Computed values

Al2S2Te (I41md) by HSEsol => unit-cell volume (Z = 4) 496.6 Å³, volume per atom 24.83 Å³
HfN2Zr (I41/amd) by r2SCAN => unit cell volume 189.2 Å³, number of atoms in the cell 16
Co4CuGa5 (P4/mmm) by PBEsol => cell volume V (Z = 1) 117.7 Å³
Al16Eu6Pd7 (Fm-3m) by PBE+U => conventional cell volume 2225 Å³, number of formula units Z 4, volume per atom 19.18 Å³
O5Ta2 (I4/mmm) by PBE => unit cell volume 263.1 Å³, number of formula units Z 2, volume per atom 18.79 Å³
Ba2LaO3 (Immm) by r2SCAN => volume of the conventional unit cell 234.4 Å³, number of formula units Z 2
Cs5P2Rb (P3m1) by HSE06 => unit-cell volume (8 atoms) 367.2 Å³
AlO3Y (P3m1) by PBE => cell volume (Z = 1) 63.02 Å³
NNbTa (Cm) by r2SCAN => volume of the unit cell 241.1 Å³, number of atoms in the cell 18
AlAsInP (P3m1) by PET-OMAD-S (machine-learned potential) => unit-cell volume 96.46 Å³, number of formula units Z 1
Pb4S4SnTe (R3m) by LDA => conventional cell volume (hexagonal axes, Z = 3) 767.4 Å³, volume per atom 25.58 Å³
C8CoMnTa6 (C2/m) by MACE-MPA-0 (machine-learned potential) => unit cell volume (Z = 2) 329.8 Å³